Computed values

DFT-r2SCAN run on V7O13 [P-1] finished: nearest-neighbour bond length d(V–O) = 1.73 angstrom
DFT-r2SCAN run on PtCr₃ [Pm-3n] finished: d_NN(Cr–Cr) = 2.41 angstrom, nearest-neighbour bond length d(Cr–Pt) = 2.69 angstrom